Calculated properties

## LuRhO3 perovskite, temperature: 300
self-consistent phonons (a learned potential corrected by r2SCAN, on DFT's structure as the potential relaxed it when warm) results
lowest static mode wavenumber in the superlattice at 300 K from SCPH using an r2SCAN-corrected machine-learned force field: 46 cm^-1
lowest static phonon frequency among unit-cell-doubling modes at 300 K from SCPH using an r²SCAN-corrected interatomic potential: 46 cm^-1
lowest static optical phonon frequency at Γ (SCPH, r²SCAN-corrected potential, 300 K): 50 cm^-1
anharmonicity measure σ including zero-point motion at 300 K from SCPH with an r2SCAN-corrected potential: 0.20
mean atomic volume at 300 K by SCPH with an r²SCAN-corrected machine-learned force field: 11.18 Å³/atom
F_vib(300 K, SCPH, r2SCAN-corrected MLIP): 34.8 meV per atom